{"formula": "Y5Pt3", "sg": "P63/mcm", "xc": "DFT (r2SCAN)", "shortest Y–Pt bond length [Å]": 2.92}
{"formula": "CaRh3GaSi", "sg": "P-6m2", "xc": "DFT (r2SCAN)", "shortest Rh–Si bond length [Å]": 2.41, "shortest Rh–Ga bond length [Å]": 2.46, "shortest Ca–Si bond length [Å]": 3.26}